Within HSE06 with spin–orbit coupling, the interface of Zn0.5625Cd0.4375Se with InP (substrate: InP(110)) is found to have a valence-band edge of the first layer above that of the second layer of -0.409 eV, a theoretical E_g(first layer) of 1.76 eV and a theoretical E_g(second layer) of 1.38 eV.

ZrGeO4 [I41/amd] was studied in HSE06, on the structure from r2SCAN, of the electrons alone, at long wavelengths, where its Δn (HSE06) equals 0.094 and its refractive index from the HSE06 hybrid functional equals 1.980.

Within DFT (r2SCAN), LiAl(PO4)(OH) [P-1] is found to have a percentage change in lattice constant a for a volume change of 1% of 0.34, a percent change in lattice parameter b per 1% change in volume of 0.28 and a percentage change in lattice constant c for a volume change of 1% of 0.37.

Within DFT (r2SCAN), Y4Cu5As8 [Amm2] is found to have an enthalpy of formation of -0.84 eV atom⁻¹.

InMo3N5 [P63/mmc] was studied in DFT (r2SCAN), where its theoretical density equals 7.90 g cm⁻³, its decomposition energy ΔE_d (compound minus competing phases) equals 53 meV/atom, its atomization energy per atom equals 5.21 eV atom⁻¹ and its DOS at the Fermi level equals 0.19 per eV per atom.

Within PBEsol+DMFT, Ta_{V} (site 3 of 4) in AgVO3 [P1] (1 out of 8) is found to have a largest screened d-shell local moment in the paramagnetic phase of 0.022 μ_B and a maximum short-time (τ = 0) d-shell moment of 1.490 μ_B.

ScHTe [P-6m2] was studied in DFT (r2SCAN), where its energy above the convex hull equals 14 meV/atom, its atomization energy per atom equals 3.93 eV atom⁻¹, its theoretical density equals 5.75 g cm⁻³ and its SOC-corrected formation energy equals -1.050 eV atom⁻¹.

Within r2SCAN+U, Co(BF4)F [C2/c] is found to have a largest sphere-integrated spin magnetic moment of 2.58 μ_B and a min E(other magnetic orders) − min E(altermagnetic orders) of -0.2 meV per magnetic atom.

Within r2SCAN+U, Ac2U2O7 [Fd-3m] is found to have a magnetic moment of 0.00 Bohr magnetons per atom.

Within DFT (r2SCAN), matlockite (PbClF) [P4/nmm] is found to have an average phonon frequency of the Pb atoms of 67 1/cm, an average phonon frequency of the Cl atoms of 134 1/cm and an average phonon frequency of the F atoms of 214 1/cm.

HfTi3In2C2 [P3m1] was studied in DFT (r2SCAN), where its volume-normalised absorption cross-section of a small spherical particle in water over 400–700 nm equals 14 μm²/μm³ and its volume-normalised absorption cross-section of a small spherical particle in water over 700–1350 nm equals 5.1 μm²/μm³.

Within hybrid DFT (HSE06), a randomly mixed alloy of HfSe1.852O0.148 [P-3m1] (remark: The cell didn't keep the structure that is given, since its atoms moved up to 0.9 Å from their sites, so its values are those of a distorted form) is found to have a theoretical band-gap energy (incl. SOC) of 1.16 eV and a theoretical minimum of E_c(k) − E_v(k) over the k-points evaluated of 2.41 eV.

Within HSE06 with spin–orbit coupling, n-type conduction in CuPN2 [I-42d] is found to have a largest ratio of power factor to scattering time at 300 K of 2.6 ×10¹⁰ W/(m K² s), a largest ratio of power factor to scattering time at 600 K of 7.4 ×10¹⁰ W/(m K² s) and a largest ratio of power factor to scattering time at 900 K of 13 ×10¹⁰ W/(m K² s).

A slab cut parallel to the (010) plane of CrRh2 (approximately 14 Å in thickness, {10-10}-oriented in the parent hexagonal frame, nickel in place of the outermost rhodium) was studied in BLYP (remark: doubtful), where its vacuum work function equals 4.30 eV.

CaY2Se4 [Imma] was studied in r2SCAN+rVV10, where its r.m.s. amplitude of vibration of selenium parallel to the a axis at 298 K equals 0.093 Å, its b-axis RMS displacement of Se at 298 K equals 0.095 Å and its root-mean-square displacement of selenium along the c axis at 298 K equals 0.092 Å.

Within DFT (r2SCAN), the 193Ir Mössbauer resonance in IrPtGe2 [Pmn21] is found to have an Ir isomer shift relative to Ir metal of -0.86 mm/s.